DFT results

With DFT-r2SCAN, we obtain for B1 Be12 C5 [P3̄m1, #164] (spin-orbit: if heavy) a phonon-limited resistivity at 300 K along the best direction in r2SCAN, with any correction for spin-orbit coupling of 21.66 μΩ cm, a ratio of the highest to the lowest resistivity by direction in r2SCAN, with any correction for spin-orbit coupling of 1.31, a phonon-limited resistivity at 77 K by Ziman's formula in r2SCAN, with any correction for spin-orbit coupling of 0.28 μΩ cm, a rise of the phonon-limited resistivity with temperature at 300 K of 0.641 % per K, a Drude lifetime of the electrons at 300 K in r2SCAN, with any correction for spin-orbit coupling of 24.9 fs and a plasma energy in r2SCAN, with any correction for spin-orbit coupling of 2.89 eV.
Calculations on B8 Mg1 Sc3 [P6/mmm, #191] (spin-orbit: if heavy) with DFT-r2SCAN yield a phonon-limited resistivity at 300 K along the best direction in r2SCAN, with any correction for spin-orbit coupling of 9.63 μΩ cm, a ratio of the highest to the lowest resistivity by direction in r2SCAN, with any correction for spin-orbit coupling of 1.82, a phonon-limited resistivity at 77 K by Ziman's formula in r2SCAN, with any correction for spin-orbit coupling of 0.32 μΩ cm, a rise of the phonon-limited resistivity with temperature at 300 K of 0.553 % per K, a Drude lifetime of the electrons at 300 K in r2SCAN, with any correction for spin-orbit coupling of 19.5 fs and a plasma energy in r2SCAN, with any correction for spin-orbit coupling of 4.70 eV.
With DFT-r2SCAN, we obtain for B2 Ru2 Si1 [I4/mmm, #139] a phonon-limited resistivity at 300 K along the best direction in r2SCAN, with any correction for spin-orbit coupling of 37.27 μΩ cm.
With DFT-r2SCAN, we obtain for Ge1 Zr2 [I4/mcm, #140] a phonon-limited resistivity at 300 K along the best direction in r2SCAN, with any correction for spin-orbit coupling of 12.26 μΩ cm.